Simulation summary

When C₁₀H₁₄CuO₄ (#14) is calculated with r²SCAN+rVV10, the energy above hull (E_hull) is 165 meV atom⁻¹, the cohesion energy is 4.66 eV atom⁻¹ and the crystal density is 1.75 g/cc. When Zn₂Ta₂VO₈ (#15) is calculated with r²SCAN+U, the energy above hull (E_hull) is 21 meV atom⁻¹, the crystal density is 7.55 g/cc and the spin-orbit-corrected formation energy per atom is -2.609 eV atom⁻¹. When IrAs3O9 (P-1) is calculated with DFT (r2SCAN), the energy above hull (E_hull) is 77 meV atom⁻¹, the cohesion energy is 4.26 eV atom⁻¹, the crystal density is 4.58 g/cc and the spin-orbit-corrected formation energy per atom is -1.085 eV atom⁻¹. We ran r²SCAN+U on SrGe₂VO₇ (#5) and found that its energy above hull (E_hull) is 76 meV atom⁻¹ and its crystal density is 4.75 g/cc. When CrO₂Cl₂ (#4) is calculated with r²SCAN+rVV10, the energy above hull (E_hull) is 94 meV atom⁻¹, the cohesion energy is 3.75 eV atom⁻¹ and the crystal density is 2.51 g/cc. When K₂Mn₃Br₂Cl₆ (#166) is calculated with r²SCAN+U+rVV10, the energy above hull (E_hull) is 22 meV atom⁻¹ and the crystal density is 2.88 g/cc. When BaNd2FeS5 (I4/mcm) is calculated with DFT (r2SCAN) (remark: 4f levels left out), the energy above hull (E_hull) is 17 meV atom⁻¹, the crystal density is 5.07 g/cc and the net magnetic moment excluding 4f moments is 0.00 μB per formula unit. When PtSiS (#61) is calculated with DFT (r2SCAN), the energy above hull (E_hull) is 5 meV atom⁻¹, the cohesion energy is 5.26 eV atom⁻¹, the crystal density is 8.50 g/cc and the spin-orbit-corrected formation energy per atom is -0.810 eV atom⁻¹. When CsPbErCl₆ (#149) is calculated with r²SCAN+rVV10 (remark: 4f levels left out), the energy above hull (E_hull) is 58 meV atom⁻¹, the crystal density is 3.66 g/cc and the spin-orbit-corrected formation energy per atom is -2.172 eV atom⁻¹. When C₁₂H₁₄Cl₈N₂Sb₂ (#2) is calculated with r²SCAN+rVV10, the energy above hull (E_hull) is 141 meV atom⁻¹, the cohesion energy is 4.33 eV atom⁻¹, the crystal density is 2.19 g/cc and the spin-orbit-corrected formation energy per atom is -0.362 eV atom⁻¹. When Na3Sc3TeS8 (R-3m) is calculated with DFT (r2SCAN), the energy above hull (E_hull) is 13 meV atom⁻¹, the cohesion energy is 4.35 eV atom⁻¹, the crystal density is 2.99 g/cc and the spin-orbit-corrected formation energy per atom is -1.598 eV atom⁻¹. We ran r²SCAN+rVV10 on SrBi₅O₉ (#1) and found that its energy above hull (E_hull) is 95 meV atom⁻¹, its cohesion energy is 4.18 eV atom⁻¹, its crystal density is 8.33 g/cc and its spin-orbit-corrected formation energy per atom is -1.349 eV atom⁻¹. When Cs₂VTe₃ (#63) is calculated with r²SCAN+rVV10, the energy above hull (E_hull) is 14 meV atom⁻¹, the cohesion energy is 3.27 eV atom⁻¹, the crystal density is 4.75 g/cc and the spin-orbit-corrected formation energy per atom is -0.937 eV atom⁻¹. We ran DFT (r2SCAN) on NaLiCe₂S₄ (#74) and found that its energy above hull (E_hull) is 35 meV atom⁻¹, its cohesion energy is 4.86 eV atom⁻¹ and its crystal density is 3.77 g/cc. We ran DFT (r2SCAN) on GaZr₂(PO₄)₃ (#167) and found that its energy above hull (E_hull) is 44 meV atom⁻¹, its cohesion energy is 6.03 eV atom⁻¹ and its crystal density is 3.35 g/cc. When SrZrTeO₆ (#149) is calculated with DFT (r2SCAN), the energy above hull (E_hull) is 25 meV atom⁻¹, the cohesion energy is 5.51 eV atom⁻¹, the crystal density is 4.99 g/cc and the spin-orbit-corrected formation energy per atom is -2.523 eV atom⁻¹. We ran r²SCAN+rVV10 on Dy₃TmS₆ (#148) (remark: 4f levels left out) and found that its energy above hull (E_hull) is 43 meV atom⁻¹ and its crystal density is 5.64 g/cc. When Ba₅TaN₅ (#57) is calculated with DFT (r2SCAN), the energy above hull (E_hull) is 0.0 meV atom⁻¹, the cohesion energy is 4.85 eV atom⁻¹, the crystal density is 6.37 g/cc and the spin-orbit-corrected formation energy per atom is -1.023 eV atom⁻¹. Experimentally, PH4I (P4/nmm) has a density of 2.86 g/cm³ (298 K) and a formation enthalpy of -0.121 eV/atom (298 K, relative to white phosphorus). When PH₄I (#129) is calculated with r²SCAN+rVV10, the energy above hull (E_hull) is 0.0 meV atom⁻¹, the cohesion energy is 2.53 eV atom⁻¹, the crystal density is 2.98 g/cc and the spin-orbit-corrected formation energy per atom is -0.139 eV atom⁻¹. When LaAg(SO4)2 (P-3m1) is calculated with DFT (r2SCAN), the energy above hull (E_hull) is 45 meV atom⁻¹, the cohesion energy is 4.87 eV atom⁻¹ and the crystal density is 4.04 g/cc. When SrPb2Br6·5H2O (C2/c) is calculated with DFT (r2SCAN), the energy above hull (E_hull) is 0.0 meV atom⁻¹, the cohesion energy is 3.45 eV atom⁻¹, the crystal density is 4.45 g/cc and the spin-orbit-corrected formation energy per atom is -1.219 eV atom⁻¹. We ran r²SCAN+U on CuCd₂(PO₄)₂ (#2) and found that its energy above hull (E_hull) is 0.0 meV atom⁻¹ and its crystal density is 4.84 g/cc. When Cm(CO₃)₂ (#9) is calculated with DFT (r2SCAN), the energy above hull (E_hull) is 2 meV atom⁻¹, the cohesion energy is 5.96 eV atom⁻¹, the crystal density is 5.77 g/cc, the M_tot is 6 μB per formula unit and the spin-orbit-corrected formation energy per atom is -1.951 eV atom⁻¹. We ran DFT (r2SCAN) on CeAuSn (#186) and found that its energy above hull (E_hull) is 0.0 meV atom⁻¹, its cohesion energy is 4.45 eV atom⁻¹, its crystal density is 9.92 g/cc and its spin-orbit-corrected formation energy per atom is -0.912 eV atom⁻¹.